Formula & Space group & Functional & Frohlich coupling (hole) & Frohlich coupling (electron) \\
\hline
Sr₆GaN₅ & No. 193 & DFT-r2SCAN & 3.1 & 1.1 \\
tetragonal YOF & No. 129 & DFT-r2SCAN & 5.5 & 2.6 \\